Compound; Space group; Method; Result
Rb4H2O2BrCl; Pm; LDA; "unit cell volume 226.4 Å³; number of atoms in the cell 10"
Al2N3NaZn; Pnnm; r2SCAN; unit cell volume (Z = 4) 323.7 Å³
PtCu6; R-3m; MEAM (force field); unit cell volume (hexagonal axes, 21 atoms) 262.7 Å³
SSiZr; P4/nmm; PBE+D3(BJ); "unit cell volume (Z = 2) 99.38 Å³; volume per atom 16.56 Å³"
F6KMg2Rb; P4/mmm; PBE; "unit cell volume 139.9 Å³; number of formula units Z 1"
AsInO3; Pnma; SevenNet-l3i5 (machine-learned potential); "unit cell volume 258.5 Å³; number of formula units Z 4"
D03 Cu3Sn; -; PET-MAD-S 1.6 (machine-learned potential); unit cell volume (16 atoms) 225.8 Å³
Ba2OSc2Sn2; I4/mmm; OFR2; "unit cell volume 375.9 Å³; number of formula units Z 2"